Computed values

Sr3MnAs3 [No. 62] was studied in r2SCAN+rVV10, where its DOS at EF equals 0.28 per eV per atom.
Within r2SCAN+DMFT at 600 K, paramagnetic, Ba3Fe2Sc2Si2O5 [No. 139] (double counting: following, bands: r2scan, kelvin: 600) is found to have a band gap of the paramagnetic state from DMFT of 0.0 eV, a DMFT local moment m_loc on long timescales of 0.95 μB and an instantaneous local moment from dynamical mean-field theory of 1.96 μB.
Within r2SCAN, SrYIn [I4/mmm] is found to have a product of resistivity and electron mean free path along the least favourable axis of 283 ×10⁻¹⁶ Ω m².
Within r2SCAN, Ca3Zn2P4 [No. 12] (remark: without LO-TO splitting) is found to have a highest-frequency Γ mode without LO–TO splitting of 429 1/cm.